{"formula": "monoclinic UCu2Tl2S4", "sg": "C2/m", "xc": "r2SCAN", "Cu–S nearest-neighbor distance [Å]": 2.31, "U–S nearest-neighbor distance [Å]": 2.70, "Tl–S nearest-neighbor distance [Å]": 3.20}